| Compound | Space group | Method | Result |
|---|---|---|---|
| CdSc$_{2}$S$_{4}$ thiospinel | - | HSE06+D3 | volume of the conventional unit cell 1203 Å³; number of formula units Z 8 |
| tetragonal Ta$_{3}$VW$_{4}$ | P4/mmm | DFT (PBEsol) | volume of the conventional unit cell 127.6 Å³; number of atoms in the cell 8 |
| tetragonal PbAuOF | P4/nmm | DFT (PBE) | volume of the conventional unit cell (Z = 2) 130.2 Å³; volume per atom 16.27 Å³ |
| tetragonal IrNiCu$_{2}$ | P4mm | DFT (PBEsol) | volume of the conventional unit cell (4 atoms) 47.57 Å³ |
| cubic Mn$_{2}$RuGe | F-43m | DFT (r2SCAN) | volume of the conventional unit cell 216.2 Å³; number of formula units Z 4 |
| rhombohedral LiMg$_{3}$Cu$_{8}$ | R3m | DFT (r2SCAN) | volume of the conventional unit cell (hexagonal axes) 499.3 Å³; number of atoms in the cell 36 |
| monoclinic Bi$_{3}$GaO$_{6}$ | P2$_{1}$/c | DFT (PBEsol) | volume of the conventional unit cell 276.0 Å³; number of atoms in the cell 20 |
| FeSi-type osmium monosilicide | P2$_{1}$3 | revTPSS | volume of the conventional unit cell (Z = 4) 105.7 Å³ |
| monoclinic ScGaN$_{2}$ | Cm | DFT (PBEsol) | volume of the conventional unit cell 249.6 Å³; number of formula units Z 6; volume per atom 10.40 Å³ |
| hexagonal HfTi$_{4}$C$_{4}$As | P-6m2 | DFT (r2SCAN) | volume of the conventional unit cell 236.8 Å³; number of atoms in the cell 20 |
| orthorhombic SbTaO$_{4}$ | Cmc2$_{1}$ | DFT (r2SCAN) | volume of the conventional unit cell 331.7 Å³; number of atoms in the cell 24 |
| monoclinic Sr$_{2}$PdMoO$_{6}$ | C2/m | DFT (r2SCAN) | volume of the conventional unit cell (Z = 2) 271.6 Å³ |
| Cs6PdAu4H18 | I-42m | r²SCAN+rVV10 | volume of the conventional unit cell 1060 Å³; number of atoms in the cell 58 |
| rutile-type zirconia | P4$_{2}$/mnm | PET-MAD-S 1.6 (machine-learned potential) | volume of the conventional unit cell (Z = 2) 77.16 Å³ |
| orthorhombic ordered WS$_{1.5}$Se$_{0.5}$ | Imm2 | hybrid DFT (HSE06) | volume of the conventional unit cell 452.6 Å³; number of atoms in the cell 24 |
| monoclinic Sc2InGaAl2N6 | C2 | PET-MAD-S 1.6+D3(BJ) (machine-learned potential) | volume of the conventional unit cell 485.5 Å³; number of atoms in the cell 48; volume per atom 10.11 Å³ |
| NaAgHgGeSSe3 | P1 | hybrid DFT (HSE06) | volume of the conventional unit cell 214.5 Å³; number of formula units Z 1 |
| tetragonal TiAgZn$_{6}$ | P4/mmm | BEEF-vdW | volume of the conventional unit cell (8 atoms) 125.7 Å³ |
| rhombohedral Ba$_{2}$CuO$_{2}$Br | R-3m | r²SCAN+rVV10 | volume of the conventional unit cell (hexagonal axes) 462.1 Å³; number of atoms in the cell 18; volume per atom 25.67 Å³ |
| CdZn3O4 | Cm | PBEsol+D3 | volume of the conventional unit cell (16 atoms) 202.9 Å³ |
| orthorhombic CsH$_{2}$PO$_{4}$ (cesium dihydrogen phosphate) | Fdd2 | hybrid DFT (HSE06) | volume of the conventional unit cell (64 atoms) 965.6 Å³; volume per atom 15.09 Å³ |
| InF3 | R-3c | DFT (r2SCAN) | volume of the conventional unit cell (hexagonal axes) 354.5 Å³; number of atoms in the cell 24 |
| tetragonal ordered In$_{0.5}$Ga$_{0.5}$N | P-4m2 | DFT (PBEsol) | volume of the conventional unit cell (4 atoms) 53.35 Å³ |
| monoclinic Sr$_{5}$Si$_{2}$N$_{6}$ | C2/c | DFT (r2SCAN) | volume of the conventional unit cell (Z = 4) 862.7 Å³ |
| tetragonal Mn$_{2}$Co$_{5}$SiB$_{2}$ | P4/mbm | DFT (r2SCAN) | volume of the conventional unit cell 197.0 Å³; number of formula units Z 2 |
| cubic NbVW$_{2}$ | Fm-3m | OFR2 | volume of the conventional unit cell (Z = 4) 247.2 Å³; volume per atom 15.45 Å³ |
| rhombohedral ordered In$_{0.5}$Al$_{0.5}$Sb | R3m | hybrid DFT (HSE06) | volume of the conventional unit cell (hexagonal axes) 771.0 Å³; number of atoms in the cell 24 |
| tetragonal HfIr | P4/mmm | SCAN | volume of the conventional unit cell (2 atoms) 33.33 Å³ |
| trigonal WMoTeS$_{3}$ | P3m1 | r²SCAN+rVV10 | volume of the conventional unit cell (12 atoms) 237.0 Å³ |
| P3S3O2 | I4/mmm | rev-vdW-DF2 | volume of the conventional unit cell (32 atoms) 462.3 Å³ |
| orthorhombic Zn$_{3}$SeTe$_{2}$ | C222 | DFT (PBE) | volume of the conventional unit cell (12 atoms) 296.3 Å³ |
| trigonal In$_{4}$Al$_{2}$AsP$_{5}$ | P3m1 | SCAN | volume of the conventional unit cell (Z = 1) 289.7 Å³ |